DFT results

Crystal; Space group; experiment; Theory; Result
ordered LiCd0.75Zn0.25P; I-42m; -; at 0 K, r2SCAN; "largest linear electro-optic coefficient at constant strain 7.04 pm/V; maximum clamped electro-optic figure of merit n³r 194.9 pm/V; clamped (n³r/ε)_max with ε along the field 11.97 pm/V"
zinc-blende GaSb; F-43m; density = 5.614 g/cm³ (zincblende), cohesive energy = 134 kcal/mol (ZnS type, atomization enthalpy at 298 K, thermochemical cycle); r2SCAN+rVV10; "theoretical density 5.59 g/cm3; energy relative to competing phases -206 meV atom⁻¹; energy of cohesion 3.12 eV atom⁻¹"
Sr2TiSnO6; Fm-3m; -; PET-MAD-S 1.6 (machine-learned potential); highest Γ-point phonon frequency of the simulation cell 831.6 cm-1
CaZnPH; P3m1; -; r2SCAN, averaged at 300 K; avg. mh* 0.44 mₑ
Cs2PdBi2; Cmcm; -; r2SCAN+rVV10; "theoretical density 6.78 g/cm3; energy relative to competing phases 135 meV atom⁻¹; energy of cohesion 2.59 eV atom⁻¹; N(EF) 0.81 per eV per atom"
WIrPt; Pnma; -; r2SCAN meta-GGA; V/N 14.9 Å³ per atom
NaAuF4; I4/mcm; -; DD-r2SCANH with spin-orbit coupling; difference between the lowest direct and fundamental band gaps (E_dir − Eg) in DD-r2SCANH 0.00 eV
Fe2MoO4; P4_122; -; r2SCAN+U; "theoretical density 5.53 g/cm3; energy relative to competing phases 11 meV atom⁻¹"